Within r2SCAN+rVV10, K₂TlSbI₆ (R3, #146) is found to have an energy above hull of 45 meV/atom, a cohesive energy of 2.51 eV/atom, a density of 4.28 g/cm³ and a formation energy with spin-orbit coupling of -0.907 eV/atom. Within r2SCAN, Hf₂ON₂ (C2/m, #12) is found to have an energy above hull of 78 meV/atom, a cohesive energy of 7.42 eV/atom, a density of 9.88 g/cm³ and a formation energy with spin-orbit coupling of -2.389 eV/atom. Within r2SCAN+rVV10, BiAlCl₆ (P2₁/c, #14) is found to have an energy above hull of 12 meV/atom, a cohesive energy of 3.30 eV/atom, a density of 3.28 g/cm³ and a formation energy with spin-orbit coupling of -1.481 eV/atom. Within r2SCAN, zabuyelite (Li₂CO₃) (C2/c, #15) is found to have an energy above hull of 0.0 meV/atom, a cohesive energy of 5.24 eV/atom and a density of 2.12 g/cm³. In the lab, it shows a density of 2.111 g/cm³ (298 K). Within r2SCAN, PmSmO₂Cl₂ (P4mm, #99) (remark: 4f levels left out) is found to have an energy above hull of 0.0 meV/atom and a density of 6.11 g/cm³. C32H24N2O8Rh2 (C2/m) was studied in r2SCAN+rVV10, where its energy above hull equals 210 meV/atom, its cohesive energy equals 5.32 eV/atom and its density equals 1.63 g/cm³. Within r2SCAN+U, Cs2PuBr2Cl4 (I4/mmm) is found to have an energy above hull of 3 meV/atom and a density of 4.20 g/cm³. ordered Sr₀.₆₂₅Ca₀.₃₇₅ (Cmmm, #65) was studied in r2SCAN, where its energy above hull equals 28 meV/atom, its cohesive energy equals 1.88 eV/atom and its density equals 2.26 g/cm³. Within r2SCAN+rVV10, AgCuInGaSe4 (I-4) is found to have an energy above hull of 4 meV/atom, a cohesive energy of 3.50 eV/atom and a density of 5.73 g/cm³. Sr₂NbMoO₆ (P2₁/c, #14) was studied in r2SCAN+U, where its energy above hull equals 0.0 meV/atom and its density equals 5.83 g/cm³. Within r2SCAN+rVV10, CsRb₂SrBr₅ (Immm, #71) is found to have an energy above hull of 60 meV/atom, a cohesive energy of 3.41 eV/atom and a density of 3.44 g/cm³. Within r2SCAN+rVV10, Rb₄Np₃PuSe₈ (R3̄m, #166) is found to have an energy above hull of 0.0 meV/atom, a cohesive energy of 4.52 eV/atom, a density of 6.27 g/cm³ and a formation energy with spin-orbit coupling of -1.763 eV/atom. La(SeH)2Cl (P21/m) was studied in r2SCAN, where its energy above hull equals 12 meV/atom, its cohesive energy equals 3.78 eV/atom and its density equals 4.28 g/cm³. Within r2SCAN+rVV10, Na₂Ca₂US₆ (C2/m, #12) is found to have an energy above hull of 71 meV/atom, a cohesive energy of 4.61 eV/atom, a density of 3.47 g/cm³ and a formation energy with spin-orbit coupling of -1.799 eV/atom. Within r2SCAN+U+rVV10, CuOsCl₆ (C2/m, #12) is found to have an energy above hull of 14 meV/atom, a density of 4.25 g/cm³ and a formation energy with spin-orbit coupling of -0.642 eV/atom. C₄H₁₀TeS₂Br₄ (P1, #1) was studied in r2SCAN+rVV10, where its energy above hull equals 15 meV/atom, its cohesive energy equals 3.51 eV/atom, its density equals 2.87 g/cm³ and its formation energy with spin-orbit coupling equals -0.232 eV/atom. Within r2SCAN, CeIn₃ (Pm3̄m, #221) is found to have an energy above hull of 0.0 meV/atom, a cohesive energy of 3.33 eV/atom and a density of 7.77 g/cm³. Within r2SCAN+rVV10, Rb6BrCl5 (C2/m) is found to have an energy above hull of 7 meV/atom, a cohesive energy of 3.31 eV/atom and a density of 2.97 g/cm³. Cs₂RbAlCl₆ (Fm3̄m, #225) was studied in r2SCAN+rVV10, where its energy above hull equals 15 meV/atom, its cohesive energy equals 3.60 eV/atom and its density equals 3.18 g/cm³. Cs2ZrAs2O6 (P-3m1) was studied in r2SCAN, where its energy above hull equals 28 meV/atom, its cohesive energy equals 4.88 eV/atom and its density equals 4.86 g/cm³. Within r2SCAN+rVV10, K2Th2S5 (Cmce) is found to have an energy above hull of 22 meV/atom, a cohesive energy of 5.40 eV/atom, a density of 4.97 g/cm³ and a formation energy with spin-orbit coupling of -2.077 eV/atom. Rb₂SrF₄ (Pbca, #61) was studied in r2SCAN, where its energy above hull equals 49 meV/atom, its cohesive energy equals 4.38 eV/atom and its density equals 3.59 g/cm³. Within r2SCAN+rVV10, K₂HgSe (Fm3̄m, #225) is found to have an energy above hull of 42 meV/atom, a cohesive energy of 2.25 eV/atom, a density of 4.91 g/cm³ and a formation energy with spin-orbit coupling of -0.914 eV/atom. Within r2SCAN+U+rVV10, TlPbTiBr₆ (P1, #1) is found to have an energy above hull of 23 meV/atom, a density of 5.68 g/cm³ and a formation energy with spin-orbit coupling of -1.135 eV/atom.